Calculated properties

| Crystal | Space group | Theory | Result |
|---|---|---|---|
| Ge3 Se6 Sn2 | C2 | r2SCAN | cell volume 560.4 Å³; number of formula units Z 2 |
| CdZn2S2Se | P3m1 | Stillinger-Weber (force field) | conventional cell volume 265.9 Å³; number of atoms in the cell 12 |
| Ga2 Nb1 Sc1 | Pmmm | RPBE | volume of the unit cell 71.90 Å³; number of atoms in the cell 4 |
| Fe2 Ni1 Pt5 | I4/mmm | EAM (force field) | cell volume 213.7 Å³; number of atoms in the cell 16 |
| Cl1 Co2 N1 | P3m1 | PBEsol | unit cell volume (Z = 1) 49.45 Å³ |
| Mo2 Ni9 Ti1 | Fmmm | r2SCAN | unit cell volume 552.7 Å³; number of atoms in the cell 48; volume per atom 11.51 Å³ |
| Tl2LiInCl6 | P-3m1 | PET-OMat-S (machine-learned potential) | volume of the unit cell 288.9 Å³; number of atoms in the cell 10 |
| Fe8 Mg1 Ti3 | R3m | EAM (force field) | volume of the conventional unit cell (hexagonal axes) 491.6 Å³; number of formula units Z 3 |
| Cd2 Hg1 S2 Se1 | I4mm | MACE-MPA-0 (machine-learned potential) | volume of the unit cell 266.8 Å³; number of formula units Z 2; volume per atom 22.23 Å³ |
| Fe2 P2 Rb1 | I4/mmm | revTPSS | volume of the unit cell (10 atoms) 184.3 Å³ |
| Fe1 Ni6 Pt1 | P4/mmm | EAM (force field) | volume of the unit cell 89.48 Å³; number of atoms in the cell 8 |
| Au1 Ge1 La2 | Amm2 | HSE06 | unit cell volume 223.1 Å³; number of formula units Z 2 |
| calcium sulphate (CaSO4) | I-42m | r2SCAN | cell volume 150.4 Å³; number of atoms in the cell 12 |
| Ge4 Mg7 | P-43m | r2SCAN | volume of the unit cell 254.8 Å³; number of atoms in the cell 11 |
| magnesium metasilicate ilmenite | - | LDA | cell volume V (hexagonal axes) 256.9 Å³; number of formula units Z 6; volume per atom 8.564 Å³ |
| Al1 Pd1 Rh1 Zn1 | P4mm | r2SCAN | volume of the conventional unit cell (Z = 1) 54.36 Å³; volume per atom 13.59 Å³ |